Computed values

Formula & Symmetry & System & lab value & Theory & Remark & Result \\
\hline
YSeS & Immm & - & - & r2SCAN & - & distance to the convex hull 16 meV/atom; E_coh 5.13 eV per atom; mass per unit volume 4.61 g/cm^3 \\
Tutton's salt Tl2Co(SO4)2·6H2O & - & - & - & r²SCAN+U & - & magnetization M 0.10 Bohr magnetons per atom \\
AuSc3N2 & P63/mmc & - & - & r2SCAN & - & R(450 nm) 19 %; R(550 nm) 41 %; R(633 nm) 50 %; R(650 nm) 51 % \\
AgInAl4Te8 & C2 & (100) surface, ending in Te (out of AlTe2) over AlTe (out of AlTe2) and Te, from the bulk band edges & - & r²SCAN+rVV10 & - & CBM depth below vacuum 4.68 eV \\
Ti2RuZn & P4/mmm & -2% [001] uniaxial strain & - & r2SCAN & - & lowest q = 0 optical phonon frequency ν_opt (minus sign if imaginary) 159.8 cm⁻¹ \\
CaZn2Cl6 & C2/m & - & - & r²SCAN+rVV10 & - & energy per unit area required to peel a layer from the bulk 10.9 meV/Å²; exfoliation energy per atom 29 meV/atom; exfoliation energy from a more stable stacking 12.7 meV/Å²; depth of the monolayer valence band maximum below the vacuum level 7.97 eV \\
AuAg4 & I4/mmm & - & - & r2SCAN & - & ΔEf -0.03 eV per atom \\
NaCrHfO4 & Imma & - & - & r²SCAN+U & - & sodium electric field gradient (Vzz) -0.33 ×10²¹ V/m²; asymmetry parameter of the electric field gradient at Na 0.30; magnitude of e²qQ/h at the Na site 0.823 MHz; highest nuclear quadrupole resonance frequency of sodium 0.418 MHz; chromium electric field gradient (Vzz) -1.66 ×10²¹ V/m²; asymmetry parameter of the electric field gradient at Cr 0.54 \\
RaSnO3 & Pm-3m & - & - & r2SCAN & - & band gap pressure coefficient 81.6 meV/GPa; calculated slope of Eg versus the natural logarithm of volume -12.4 eV; calculated direct-gap volume deformation potential aV -11.4 eV; bulk modulus of elasticity 152 GPa \\
SrSc(PO4)2 & C2/m & - & - & r2SCAN & - & net magnetization 0.070 T \\
YZnF6 & Fm-3m & - & - & r2SCAN & - & average Y Bader charge 2.42 e; average Zn Bader charge 1.78 e; average F Bader charge -0.70 e \\
Ba2SiSb4 & P-1 & - & - & r2SCAN & - & ΔEf -0.68 eV per atom \\
Er5Au2Sb & I4/mcm & - & - & r2SCAN & - & Im ε_inter at ħω = 3 eV 7.5; Im ε_inter at ħω = 5 eV 7.5 \\
MgVMo3N6 & P6322 & double counting: fixed, bands: r2scan, kelvin: 600 & - & r²SCAN+DMFT at 600 K with a fixed double counting, paramagnetic & - & DMFT bandgap Eg in the PM phase 0.0 eV; largest PM-state long-lived site magnetic moment along one axis calculated with DMFT 1.00 Bohr magnetons; maximum instantaneous local moment along a single axis (DMFT) 1.78 Bohr magnetons \\
scheelite-type RbReO4 (112) surface & - & terminated by O over O and O, from the bulk band edges & - & HSE06 & - & CBM depth below vacuum 2.93 eV \\
Lu2Hf2O7 & C2/m & - & - & r2SCAN & - & ε∞ 3.49; ionic contribution to the dielectric constant 6.21; refraction index 1.87; birefringence Δn 0.058; below-bandgap Fresnel reflectance 0.092; electronic polarizability volume 18.6 Å³ per formula unit \\
NdSeF & P4/nmm & - & - & r2SCAN & - & shear modulus 48.5 GPa; modulus of elasticity 124 GPa; Poisson's ratio σ 0.28; mass per unit volume 6.88 g/cm^3; bulk modulus of elasticity 94.9 GPa; universal anisotropy index A^U 0.24 \\
Bi2InSe4Cl & C2/m & - & - & r²SCAN+rVV10 & - & mean atomic volume 26.1 Å^3/atom \\
K4Pt2S2TeSe & Cm & - & - & PBEsol & - & ΔEf -0.88 eV per atom \\
monoclinic YBO3 & - & hole transport & - & r²SCAN + spin-orbit coupling & - & Seebeck coefficient at room temperature and a carrier concentration of 1e+18 cm⁻³ 742 uV/K; Seebeck coefficient at room temperature and a carrier concentration of 1e+19 cm⁻³ 543 uV/K; Seebeck coefficient at room temperature and a carrier concentration of 1e+20 cm⁻³ 345 uV/K; Seebeck coefficient at room temperature and a carrier concentration of 1e+21 cm⁻³ 149 uV/K \\
MnNi5As & P4/mmm & - & - & r2SCAN & - & bulk modulus B0 172 GPa \\
C16H21NO2 & P21 & - & - & r²SCAN+rVV10 & - & electron DOS mass mde 5.6 m_e; effective conduction band density of states (300 K) 3.3e+20 cm^-3; energy separation between the two lowest conduction bands 0.12 eV; mh* 16 m_e; valence-band density-of-states effective mass 15 m_e; VB effective density of states at room temperature 1.4e+21 cm^-3 \\
Cu9O2(SeO3)4Cl6 & P1 & - & - & r²SCAN+U & - & O 2p electron count per atom (filled states) 5.0; band center ε_2p − E_VBM of occupied O states -3.44 eV \\
BiZrGe2O8 & I-4m2 & - & - & r2SCAN & - & Ge 4s electron count per atom (filled states) 0.5; occupied Ge 4s band center relative to the Fermi level -7.87 eV; Ge 4p electron count per atom (filled states) 0.9; occupied Ge 4p band center relative to the Fermi level -4.94 eV; O 2p electron count per atom (filled states) 5.0; occupied O 2p band center relative to the Fermi level -3.41 eV \\
ordered Sr0.2Ca0.8Au & P4/mmm & - & - & r2SCAN & - & Im ε_inter at ħω = 3 eV 7.5; Im ε_inter at ħω = 5 eV 5.4 \\
cubic perovskite RbZnF3 & Pm-3m & - & - & r2SCAN & - & distance to the convex hull 0.0 meV/atom; E_coh 3.79 eV per atom; mass per unit volume 4.98 g/cm^3 \\
A15 V3Au & Pm-3n & +2% uniaxial strain along [110], other dimensions held & unstrained V3Au (A15, Pm-3n): band gap 0 eV (a metal, no gap) & HSE06 & - & calculated band gap Eg 0.00 eV \\
Sr2SiSe4 & Ama2 & - & - & r2SCAN & signs depend on the cell's orientation & SHG coefficient d32 -12.6 pm/V; SHG coefficient d31 11.5 pm/V; SHG coefficient d33 -4.73 pm/V \\
Ba3ScTa2O9 & P-3m1 & neutral Ba-on-Ta antisite defect, 30-atom simulation cell, with respect to the elemental phases & - & HSE06 & doubtful: it includes the strain energy of another functional's geometry & ΔEf 5.53 eV \\
Sr4Ce3NpN8 & R-3m & - & - & r2SCAN & - & VB effective density of states at room temperature 5.6e+20 cm^-3; ΔE to next VB (same spin) 0.00 eV; energy separation between the spin-up and spin-down valence-band maxima 0.97 eV \\
Al2BiAs & I-42d & - & - & HSE06 + spin-orbit coupling & - & relaxation-time-normalized electrical conductivity of the undoped crystal at 600 K 7.5e-05 ×10¹⁸ per Ω m s; relaxation-time-normalized electrical conductivity of the undoped crystal at 900 K 0.0058 ×10¹⁸ per Ω m s \\
La4GaTe2Se & P2/m & - & - & r²SCAN+rVV10 & - & volume-normalised absorption cross-section of a small spherical particle in water over 400–700 nm 19 μm²/μm³; volume-normalised absorption cross-section of a small spherical particle in water over 700–1350 nm 12 μm²/μm³ \\